According to r2SCAN, NiCoTa4 (#97) has a states at Fermi level with spin-orbit coupling of 0.87 per eV per atom and a cohesive energy with spin-orbit coupling of 6.77 eV/atom.

According to r2SCAN, MnZr3Sc3Sb2 (#189) has a states at Fermi level with spin-orbit coupling of 0.90 per eV per atom.

At the r2SCAN level, Pt6B (#70) shows a states at Fermi level with spin-orbit coupling of 0.86 per eV per atom and a cohesive energy with spin-orbit coupling of 5.38 eV/atom.

According to r2SCAN, PtVZr2N (#123) has a states at Fermi level with spin-orbit coupling of 0.15 per eV per atom and a cohesive energy with spin-orbit coupling of 6.38 eV/atom.